Within PBEsol, Cu2Se4SiZn [Pmn2_1, orthorhombic] is found to have a cell volume V (Z = 2) of 332.7 Å³.
Within MACE-MPA-0 (machine-learned potential), ordered Ta0.5Nb0.5As0.5P0.5 [Imm2, orthorhombic] is found to have a unit cell volume of 132.2 Å³ and a number of atoms in the cell of 8.
AgAlS2 [P3m1, trigonal] was studied in r2SCAN+rVV10, where its cell volume equals 72.52 Å³ and its number of atoms in the cell equals 4.
O4SbV [C2/c, monoclinic] was studied in r2SCAN+rVV10, where its unit cell volume (24 atoms) equals 306.7 Å³ and its volume per atom equals 12.78 Å³.
Cd4P2I3 [Pbca] was studied in r2SCAN-L, where its unit-cell volume equals 2136 Å³ and its number of formula units Z equals 8.
Within PBEsol, Sb4GaN4As [I-4m2] is found to have a unit-cell volume of 357.0 Å³, a number of formula units Z of 2 and a volume per atom of 17.85 Å³.
Within CHGNet 0.3.0 (machine-learned potential), Mg5O6Zn [P-6m2, hexagonal] is found to have a volume of the unit cell of 137.8 Å³ and a number of formula units Z of 1.
NbTa2ReS8 [P3m1] was studied in rev-vdW-DF2, where its unit cell volume equals 227.4 Å³, its number of atoms in the cell equals 12 and its volume per atom equals 18.95 Å³.
Within r2SCAN, Ti3Rh3Ga2 [R3m] is found to have a unit-cell volume (hexagonal axes) of 347.3 Å³ and a number of atoms in the cell of 24.
LaNa2Se4Y [P2/m, monoclinic] was studied in r2SCAN, where its unit cell volume equals 216.9 Å³ and its number of atoms in the cell equals 8.
ordered AlAs0.4Sb0.6 [R3m, rhombohedral] was studied in PET-OMat-S (machine-learned potential), where its unit cell volume (hexagonal axes, 30 atoms) equals 824.5 Å³.
WC [Fm-3m] was studied in SevenNet-0 (machine-learned potential), where its volume of the conventional unit cell (8 atoms) equals 84.83 Å³ and its volume per atom equals 10.60 Å³.
Ba2O6SnTi [P4/mmm, tetragonal] was studied in rigid-ion Morse (force field), where its volume of the unit cell equals 134.4 Å³, its number of atoms in the cell equals 10 and its volume per atom equals 13.44 Å³.
Within rev-vdW-DF2, Se3TeW2 [P3m1, trigonal] is found to have a cell volume V of 130.4 Å³ and a number of formula units Z of 1.
Within r2SCAN, C12Sc3V11 [R-3, rhombohedral] is found to have a unit-cell volume (hexagonal axes, Z = 6) of 1604 Å³.
F7LaV [Pmmn, orthorhombic] was studied in r2SCAN+U+rVV10, where its volume of the unit cell equals 211.1 Å³ and its number of atoms in the cell equals 18.
Ge7Pb [P3m1, trigonal] was studied in PET-MAD-S 1.6 (machine-learned potential), where its unit cell volume equals 202.3 Å³ and its number of formula units Z equals 1.
fluorite-type O2Sn was studied in PET-OMat-S (machine-learned potential), where its volume of the unit cell equals 136.5 Å³, its number of formula units Z equals 4 and its volume per atom equals 11.38 Å³.
Within r2SCAN+rVV10, K2HgZn2Br6 [P-1] is found to have a unit-cell volume (11 atoms) of 357.1 Å³ and a volume per atom of 32.46 Å³.
Within r2SCAN+U, Cr2F7Rb [P4/mmm, tetragonal] is found to have a cell volume (Z = 1) of 149.1 Å³ and a volume per atom of 14.91 Å³.
Within LDA, CaMgYZn [P4mm, tetragonal] is found to have a volume of the unit cell (4 atoms) of 97.59 Å³ and a volume per atom of 24.40 Å³.
Au2OZr6 [I4/mmm, tetragonal] was studied in r2SCAN, where its unit-cell volume equals 347.6 Å³ and its number of formula units Z equals 2.
AuCr2Ni [P4/mmm, tetragonal] was studied in HSE06 (remark: doubtful), where its cell volume equals 61.31 Å³ and its number of formula units Z equals 1.
Within r2SCAN, Sc2GaN3 [I4/mmm] is found to have a cell volume (12 atoms) of 130.8 Å³.